DFT results

At the r2SCAN meta-GGA level, TaWCo<sub>6</sub> [No. 187] shows a shear modulus of 117 GPa and a Young's modulus of 300 GPa.
According to r2SCAN + SOC, ScAgGe [No. 189] (remark: The undoped crystal's own electrons and holes change the coefficient by 10 μV/K or more up to 10²⁰ per cm³ at 300 K, up to 10²¹ at 600 K and up to 10²¹ at 900 K, and the second set's often at heavier doping and lower temperature too. Those values, of which some even have their sign reversed, hang on the overlap, and on giving electrons and holes the same relaxation time. r2SCAN can close a real gap. HSE06 gives these bands no gap) has a undoped Seebeck coefficient (300 K) of -16 μV/K, a undoped Seebeck coefficient (600 K) of -3 μV/K and a undoped Seebeck coefficient (900 K) of 12 μV/K.
According to r2SCAN with HSE06 band edges, Sr on Ba's site in Ba2Si [Pnma] (site 4c at 0.15 0.25 0.58, in the growth that favours it most) has a formation energy with Fermi level in mid gap of -0.04 eV.
According to r2SCAN+U, CuO6Ra2Te [C2/m, no. 12] has a nearest neighbours (Te–O) of 1.92 Å, a nearest neighbours (Cu–O) of 1.99 Å and a nearest neighbours (Ra–O) of 2.80 Å.
According to r2SCAN+rVV10, U2Se3S [C2/m] has an electron mass (along b) of 2.8 m_e and an electron mass (at 11° from [101]) of 33 m_e.
According to PET-OMAD-S (machine-learned potential), HfCu2 [I4/mmm] has a formation energy of -0.1 eV/atom.
At the PBEsol+DMFT level, Pd<sub>3</sub>TeSe<sub>5</sub> [No. 156] (constrained to the Pt<sub>3</sub>TeSe<sub>5</sub> lattice) shows a calculated band gap of 0.0 eV.
According to r2SCAN meta-GGA, SrCa<sub>5</sub>O<sub>6</sub> [No. 12] (temp. 600 K) has a lattice thermal conductivity of 4.4 W/(m K), an isotopically pure lattice thermal conductivity of 4.4 W/(m K), a lattice thermal conductivity in 100 nm grains of 3.3 W/(m K), a lattice thermal diffusivity of 1.6 mm²/s, an isochoric heat capacity of 2.77 MJ/(m³ K) and a heat capacity weighted anharmonic linewidth percent of frequency of 4.9.